Simulation summary

Co<sub>2</sub>TaY<sub>2</sub> in Immm, no. 71, +3% biaxial strain in the (001) plane by SevenNet-0 (machine-learned potential) → strain energy per atom 6.949 meV atom⁻¹, ⟨σ<sub>∥</sub>⟩ (tension positive) 1.502 GPa
Tl<sub>2</sub>CaBr<sub>4</sub> in C2/m, no. 12 by r²SCAN → lowest zone-centre optic mode frequency (negative when imaginary) 25.56 cm^-1, ε<sub>∞</sub> (isotropic average) 3.786, directionally averaged long-wavelength refractive index 1.946
PbTaO3 in Pm-3m by PET-MAD-S 1.6 (machine-learned potential) → lowest zone-centre optic mode frequency (negative when imaginary) 56.34 cm^-1
Ga<sub>3</sub>AlO<sub>6</sub> in R3, no. 146, +1% biaxial strain in the (0001) plane by r²SCAN → cell length a 4.987 Å, cell parameter along the c axis 13.26 Å, crystallographic density D<sub>x</sub> 5.793 g cm⁻³, average nearest-neighbor distance 1.917 Å, distance from aluminum to the closest atom in its first coordination shell 1.887 Å, longest Al–neighbour distance in the first coordination sphere 1.974 Å